DFT results

r2SCAN gives SnCd4SSe4 (R3m, rhombohedral) a lowest optical-branch frequency at the BZ center (negative for an imaginary mode) of 40.16 1/cm.

PBEsol predicts that GaPdMg (P-6m2, hexagonal) has a lowest optical-branch frequency at the BZ center (negative for an imaginary mode) of 79.04 1/cm, a ρph(300 K) in the ab plane of 6.661 micro-ohm cm, a 300 K lattice-scattering resistivity along c of 16.30 micro-ohm cm, an electron-phonon coupling parameter of 0.292 and an electron mean free path (EMFP) at 300 K of 15.03 nm.

LDA gives CrSn4 (Im-3m) (on the lattice of CrAl4) a lowest optical-branch frequency at the BZ center (negative for an imaginary mode) of -68.50 1/cm.

r2SCAN predicts that In4IrCuSr2 (Amm2, orthorhombic) has a lowest optical-branch frequency at the BZ center (negative for an imaginary mode) of 69.07 1/cm.